Cd4HgZnS6 (space group P3m1), fixed Cd4HgZnSe6 cell; Stillinger-Weber (force field); elastic constant C44: 29.64 GPa; νH: 0.213; speed of sound (longitudinal, polycrystalline): 4.412 km/s; polycrystalline shear wave velocity: 2.664 km/s; ΘD (elastic): 292.9 K